Simulation summary

Crystal, Symmetry, Functional, Result
Mg4 S10 Se1 Te1, "P-1, triclinic", PET-MAD-S 1.6 (machine-learned potential), conventional cell volume (16 atoms) 343.9 Å³
Al4 Ni1 Pt3, "R3, rhombohedral", PET-OMat-S (machine-learned potential), conventional cell volume (hexagonal axes) 342.7 Å³; number of formula units Z 3
K7Ag3O8, P1, r²SCAN, conventional cell volume 338.2 Å³; number of formula units Z 1
Ag1 Cu1 Hg1 S4 Sn1, "I-4, tetragonal", HSE, conventional cell volume 370.1 Å³; number of atoms in the cell 16